Computed values

* ScPdZnIn (No. 216): r2SCAN meta-GGA (remark: metallic, and in good metals electrons carry most of the heat) bulk-to-shear modulus ratio 3.42, longitudinal speed of sound 4.38 km s⁻¹, transverse speed of sound 2.01 km s⁻¹, Debye velocity 2.26 km s⁻¹, θ<sub>D</sub> 259 K, minimum lattice contribution to the thermal conductivity 0.69 W/(m·K)
* C<sub>4</sub>H<sub>10</sub>N<sub>2</sub>O<sub>10</sub>Zn (No. 15): r2SCAN+rVV10 bulk elastic modulus 28 GPa